{"compound": "GeNTe", "space_group": "C2/m", "method": "r2SCAN+rVV10 shifted to the HSE06 gap", "onset of direct absorption at 10 per μm [eV]": 0.87, "efficiency of an ideal solar cell 0.5 μm thick by direct absorption [%]": 23.1}
{"compound": "Cs4BaCa3F12", "space_group": "Im-3m", "method": "r2SCAN shifted to the HSE06 gap", "onset of direct absorption at 10 per μm [eV]": 9.78, "direct absorption at 589 nm [per μm]": 0.00, "efficiency of an ideal solar cell 0.5 μm thick by direct absorption [%]": 0.0}
{"compound": "CsFeC3N3", "space_group": "Fm-3m", "method": "r2SCAN shifted to the HSE06 gap", "onset of direct absorption at 10 per μm [eV]": 6.36, "direct absorption at 589 nm [per μm]": 0.00, "efficiency of an ideal solar cell 0.5 μm thick by direct absorption [%]": 0.0}
{"compound": "holmium dititanate pyrochlore", "method": "r2SCAN shifted to the HSE06 gap", "onset of direct absorption at 10 per μm [eV]": 4.74, "direct absorption at 589 nm [per μm]": 0.00, "efficiency of an ideal solar cell 0.5 μm thick by direct absorption [%]": 0.0}
{"compound": "Mn2CaO4", "space_group": "Cmcm", "method": "r2SCAN+U shifted to the HSE06 gap", "onset of direct absorption at 10 per μm [eV]": 1.77, "efficiency of an ideal solar cell 0.5 μm thick by direct absorption [%]": 29.6}
{"compound": "Ti2Mn2BiSr3O12", "space_group": "C2/m", "method": "r2SCAN+U shifted to the HSE06 gap", "onset of direct absorption at 10 per μm [eV]": 1.94}
{"compound": "rock salt caesium iodide", "method": "r2SCAN+rVV10 shifted to the HSE06 gap", "onset of direct absorption at 10 per μm [eV]": 5.38, "direct absorption at 589 nm [per μm]": 0.00, "efficiency of an ideal solar cell 0.5 μm thick by direct absorption [%]": 0.0}